Computed values

MoPd (R-3m) by MS2 (remark: doubtful: it includes the strain energy of another functional's geometry) → energy relative to the Pmma structure 139.6 meV/atom